First-principles data

According to r2SCAN+rVV10, I41md TaAs(001) on P4/nmm SnO(001) has an interface dipole of 0.10 eV.